Simulation summary

MgMn$_{5}$Br$_{12}$ (C2/m) / r2SCAN+U+rVV10 / hole mass within layers: 1.6 m_e / hole density of states mass: 3.1 m_e / effective density of valence states at 300 K: 1.4e+20 per cm³ / distance to the next valence band of its spin: 0.00 eV / distance to the valence top of the other spin: 0.14 eV
UOBr$_{2}$ (Cm) / r2SCAN+rVV10 / hole mass within layers: 5.6 m_e / hole density of states mass: 9.5 m_e / effective density of valence states at 300 K: 7.4e+20 per cm³ / distance to the next valence band of its spin: 0.00 eV / distance to the valence top of the other spin: 1.46 eV